When a film of face-centered cubic Ag (111) on hexagonal Zr3Al3C5 (0001) is calculated with r2SCAN+rVV10, the work of interfacial separation is 2.36 J m-2, the minimum atom–atom distance between film and substrate is 2.53 Å and the ΔΦ (Ag relative to Zr3Al3C5) is 1.70 eV. When Fd-3m MgCu2(111) on I4/mcm CuAl2(110) is calculated with r2SCAN+rVV10, the work of interfacial separation is 3.41 J m-2, the minimum atom–atom distance between film and substrate is 2.39 Å and the ΔΦ (MgCu2 relative to CuAl2) is 0.0250 eV.